Computed values

Formula & Space group & Functional & Remark & Magnetic moment [μB per formula unit] \\
\hline
CaAl₂O₇B₂ & R32, No. 155 & PBEsol & - & 0.00 \\
ZnThN2 & R-3m & r²SCAN+rVV10 & - & 0.00 \\
Co3Ni3Cd2C2 & P4mm & LDA & - & 0.00 \\
BaC2O5 & C2/c & r²SCAN & - & 0.00 \\
PaNp2O6 & Immm & r²SCAN & - & 0.00 \\
lutetium yttrium chloride (LuYCl₆) & Amm2, No. 38 & r²SCAN & - & 0.00 \\
hafnium zirconium nitride (HfZr₂N₄) & Cmcm, No. 63 & r²SCAN & - & 0.00 \\
PbMn2GeO6 & P4mm & rev-vdW-DF2 & another spin order may be lower & 5.97 \\
Ti-Ru-Rh-Bi compound Ti₄Ru₂RhBi₂ & I4/mmm, No. 139 & r²SCAN & - & 0.00 \\
CdHgGeS₄ & I-4, No. 82 & r²SCAN+rVV10 & - & 0.00 \\
Be₂PoTe & R3m, No. 160 & r²SCAN+rVV10 & - & 0.00 \\
lithium magnesium arsenide (LiMgAs) & F-43m, No. 216 & HSE06 & - & 0.00 \\
rubidium gallium fluoride (RbGaF₄) & Cmcm, No. 63 & r²SCAN+rVV10 & - & 0.00 \\
LiCuAl2Se4 & Pc & r²SCAN+rVV10 & - & 0.00 \\
MgZr4N6 & C2/m & PBEsol & - & 0.00 \\
LiMgAlF6 & R3 & r²SCAN & - & 0.00 \\